Computed values

crystal, symmetry, functional, remark, result
YZnAl, Pnma, r2SCAN, -, log moment slope with log volume -1.62; hydrostatic bulk modulus 75.3 GPa
Sr2Cr3As2O2, I4/mmm, r2SCAN, -, log moment slope with log volume 0.42; hydrostatic bulk modulus 68.4 GPa
Zr5VSb2, I4/mcm, r2SCAN, -, log moment slope with log volume 5.28; hydrostatic bulk modulus 104 GPa
BiCuTeO6, Pc, r2SCAN, -, log moment slope with log volume 1.45; hydrostatic bulk modulus 137 GPa
HoMn2, Fd-3m, r2SCAN, 4f moments left out, log moment slope with log volume 0.69; hydrostatic bulk modulus 57.1 GPa
BiFeSbO6, P-3, r²SCAN+U, -, log moment slope with log volume -0.02; hydrostatic bulk modulus 153 GPa
MnPdAu4, C2/m, r2SCAN, -, log moment slope with log volume 0.25; hydrostatic bulk modulus 140 GPa
La2MnIn8, P4/mmm, r2SCAN, -, log moment slope with log volume 0.53; hydrostatic bulk modulus 53.5 GPa
LaRh3Cu2, P6/mmm, r2SCAN, -, log moment slope with log volume 8.87; hydrostatic bulk modulus 155 GPa
EuAuGe, Imm2, r2SCAN, -, log moment slope with log volume 0.00; hydrostatic bulk modulus 69.9 GPa
FeCo2InC, P4/mmm, r2SCAN, -, log moment slope with log volume 1.35; hydrostatic bulk modulus 189 GPa
ZrCoNi, Imma, r2SCAN, -, log moment slope with log volume 2.51; hydrostatic bulk modulus 164 GPa
MgTi2In3, P4/mmm, r2SCAN, -, log moment slope with log volume 4.66; hydrostatic bulk modulus 78.0 GPa
CaIrBO5, P-1, r2SCAN, -, log moment slope with log volume 0.91
Sc3Al4, Immm, r2SCAN, -, log moment slope with log volume 0.29; hydrostatic bulk modulus 81.3 GPa
Fe2AlGe, Pm-3m, r2SCAN, -, log moment slope with log volume 4.04; hydrostatic bulk modulus 112 GPa